KMnSb (P4/nmm, no. 129) by HSE → computed band gap 1.8 eV
Y2CuO4 (I4/mmm), at 8 GPa by GGA-PBE (remark: doubtful) → density of electronic states g(E) within roughly 0.2 eV on either side of the Fermi level 0.098 states/eV per atom